DFT results

B3LYP gives Cu<sub>8</sub>Al<sub>7</sub>ZrO<sub>16</sub> (space group R-3m) a total magnetization of 0.00 μB per formula unit.
r2SCAN+rVV10 predicts that hafnium trisulfide (space group P2<sub>1</sub>/m) has a total magnetization of 0.00 μB per formula unit.